[r2SCAN with HSE06 band edges] monoclinic SrSnV2O8 (C2/c, No. 15), vanadium on the tin site: zero-phonon line (ZPL) for electron capture at q = +1 = 2.54 eV, lattice reorganization energy λ (e⁻ capture, initial q = +1) = 0.67 eV, mean energy of the phonons coupled to electron capture by a center of charge +1 = 95 meV, Huang–Rhys factor (lower bound) for electron capture in the +1 charge state = 7.1, classical electron capture barrier for charge state +1 = 1.30 eV, free-to-bound emission peak (radiative electron capture, initial q = +1) = 1.87 eV
[DFT (r2SCAN)] KLa2NbO6 (C2/m): mean K Bader volume = 18.3 Å^3, mean La Bader volume = 18.6 Å^3, mean Nb Bader volume = 10.5 Å^3, mean O Bader volume = 15.3 Å^3
[r2SCAN+rVV10] rhombohedral NpHICl (R3m, No. 160): net spin moment = 0.00 Bohr magnetons per atom
[r2SCAN+rVV10] rhombohedral Na2GaPuBr6 (R3, No. 146): effective mass of conduction electrons within the a–b plane = 43 m0, electron effective mass along the c axis = 30 m0